Computed values

## lithium praseodymium osmium oxide LiPr2OsO6 [P21/c, No. 14]
r²SCAN results
vibrational contribution to the free energy at 50 K: 61 meV/atom
vibrational contribution to the free energy at 100 K: 59 meV/atom
vibrational contribution to the free energy at 200 K: 49 meV/atom
vibrational contribution to the free energy at 298 K: 31 meV/atom
vibrational contribution to the free energy at 600 K: -60 meV/atom
vibrational contribution to the free energy at 1000 K: -238 meV/atom

## Sr3Cr(BO3)3 [R-3, No. 148]
r2SCAN+U results
vibrational contribution to the free energy at 50 K: 90 meV/atom
vibrational contribution to the free energy at 100 K: 89 meV/atom
vibrational contribution to the free energy at 200 K: 81 meV/atom
vibrational contribution to the free energy at 298 K: 67 meV/atom
vibrational contribution to the free energy at 600 K: -10 meV/atom
vibrational contribution to the free energy at 1000 K: -162 meV/atom